Simulation summary

[r2SCAN meta-GGA] MgPt6Ga8 (#148): mean atoms-in-molecules (AIM) basin volume for Mg = 5.3 Å^3, mean atoms-in-molecules (AIM) basin volume for Pt = 22.5 Å^3, mean atoms-in-molecules (AIM) basin volume for Ga = 13.4 Å^3
[r2SCAN meta-GGA] Mg6AgGa2 (#12): mean atoms-in-molecules (AIM) basin volume for Mg = 10.3 Å^3, mean atoms-in-molecules (AIM) basin volume for Ag = 32.7 Å^3, mean atoms-in-molecules (AIM) basin volume for Ga = 40.9 Å^3
[r2SCAN meta-GGA] Y2Pd6Sn (#164): mean atoms-in-molecules (AIM) basin volume for Y = 15.3 Å^3, mean atoms-in-molecules (AIM) basin volume for Pd = 20.0 Å^3, mean atoms-in-molecules (AIM) basin volume for Sn = 18.2 Å^3
[r2SCAN meta-GGA] Zn5Ga4 (#139): mean atoms-in-molecules (AIM) basin volume for Zn = 15.7 Å^3, mean atoms-in-molecules (AIM) basin volume for Ga = 17.3 Å^3
[r2SCAN meta-GGA] LaOs4As12 (#204): mean atoms-in-molecules (AIM) basin volume for La = 20.7 Å^3, mean atoms-in-molecules (AIM) basin volume for Os = 18.2 Å^3, mean atoms-in-molecules (AIM) basin volume for As = 18.5 Å^3
[r2SCAN meta-GGA] V4Mo2C3As3 (#15): mean atoms-in-molecules (AIM) basin volume for V = 8.7 Å^3, mean atoms-in-molecules (AIM) basin volume for Mo = 12.5 Å^3, mean atoms-in-molecules (AIM) basin volume for C = 10.8 Å^3, mean atoms-in-molecules (AIM) basin volume for As = 18.6 Å^3
[r²SCAN+rVV10] C20H15NO (#2): mean atoms-in-molecules (AIM) basin volume for C = 10.2 Å^3, mean atoms-in-molecules (AIM) basin volume for H = 6.5 Å^3, mean atoms-in-molecules (AIM) basin volume for O = 17.8 Å^3, mean atoms-in-molecules (AIM) basin volume for N = 10.4 Å^3
[r2SCAN meta-GGA] V4CrGa (#12): mean atoms-in-molecules (AIM) basin volume for V = 12.6 Å^3, mean atoms-in-molecules (AIM) basin volume for Cr = 14.2 Å^3, mean atoms-in-molecules (AIM) basin volume for Ga = 16.5 Å^3